First-principles data

formula & space group & theory & result \\
\hline
Zn(OH)F & Cc & r²SCAN & unit cell volume (16 atoms) 207.2 Å³ \\
CuPt-ordered AlAs2Ga & R3m & GFN1-xTB (tight binding) & unit-cell volume (hexagonal axes) 273.8 Å³; number of formula units Z 3 \\
SZn & P6_422 & PET-MAD-S 1.6 (machine-learned potential) & volume of the conventional unit cell 106.4 Å³; number of atoms in the cell 6 \\
AcRh3Sn2 & P6/mmm & r²SCAN & unit-cell volume (6 atoms) 123.9 Å³; volume per atom 20.65 Å³ \\
F2OZr & C2/m & GGA-PBE & cell volume 213.3 Å³; number of atoms in the cell 16 \\
Ba2AsP & Cm & r2SCAN+rVV10 & cell volume V 254.1 Å³; number of atoms in the cell 8; volume per atom 31.76 Å³ \\
PrRu2Si2 & P4/nmm & r²SCAN & volume of the conventional unit cell 173.6 Å³; number of atoms in the cell 10 \\
BMg3Pt5 & Pmc2_1 & r²SCAN & unit cell volume (Z = 2) 264.8 Å³ \\
RaFe2Se4 & I4/m & r2SCAN+rVV10 & unit cell volume (Z = 2) 362.5 Å³ \\
CaCu3O12Rh4 & Im-3 & r²SCAN & cell volume (40 atoms) 403.2 Å³ \\
BCo3FeY & P6/mmm & r²SCAN & unit-cell volume 151.0 Å³; number of formula units Z 2; volume per atom 12.58 Å³ \\
Al2AsMgSbSe4 & P3m1 & r2SCAN+rVV10 & unit cell volume (Z = 1) 229.7 Å³ \\
La3LiMnSb4 & I2_12_12_1 & r²SCAN & volume of the unit cell 1031 Å³; number of formula units Z 4 \\
CuNd2O4 & I4/mmm & GGA-PBEsol & conventional cell volume 178.4 Å³; number of atoms in the cell 14 \\
La7Ni3 & P6_3mc & PET-OMAD-S (machine-learned potential) & unit-cell volume 527.5 Å³; number of formula units Z 2 \\
BiHfKO6Ti & F-43m & LDA & unit cell volume (40 atoms) 493.1 Å³ \\